WN2 (P-6m2); r2SCAN meta-GGA; formation enthalpy -0.36 eV/atom
LaYTl2S4 (P2/m); vdW-DF-cx (remark: doubtful: it includes the strain energy of another functional's geometry); formation enthalpy -1.67 eV/atom
KHf2S4 (P2/m); r2SCAN+rVV10; formation enthalpy -1.82 eV/atom
Rb2TaBr2I4 (I4/mmm); HSE06 hybrid DFT (remark: doubtful: it includes the strain energy of another functional's geometry); formation enthalpy -1.21 eV/atom
InGeP (R3m); r2SCAN+D3(BJ) (remark: doubtful: it includes the strain energy of another functional's geometry); formation enthalpy 0.08 eV/atom
V5CAs3 (P6_3/mcm); r2SCAN meta-GGA; formation enthalpy -0.51 eV/atom
CaGaH5 (F-43m); RPA@r2SCAN; formation enthalpy -0.10 eV/atom
FeNbO3 (R-3); GGA-PBEsol; formation enthalpy -1.96 eV/atom
La3ZrN4 (Cmmm); r2SCAN meta-GGA; formation enthalpy -1.58 eV/atom
PbNi2V2O8 (I41cd); r2SCAN+U; formation enthalpy -1.95 eV/atom
Sr3AsP (Pmmn); TPSS (remark: doubtful: it includes the strain energy of another functional's geometry); formation enthalpy -1.14 eV/atom
Ni7Al (Fm-3m); r2SCAN meta-GGA; formation enthalpy -0.19 eV/atom
TaAu5 (Amm2); GGA-PBEsol; formation enthalpy -0.01 eV/atom
BaIrO3 (Pm-3m); PBE0; formation enthalpy -1.52 eV/atom
U2NpPuS4 (P-1); r2SCAN meta-GGA; formation enthalpy -1.94 eV/atom
ScMoB4 (Pmma); r2SCAN meta-GGA; formation enthalpy -0.70 eV/atom